Simulation summary

Compound	Symmetry	Method	⟨V_Bader⟩(V) [Å^3]	⟨V_Bader⟩(Zn) [Å^3]	⟨V_Bader⟩(Ga) [Å^3]
V6ZnGa	Amm2	r²SCAN	12.5	15.7	17.3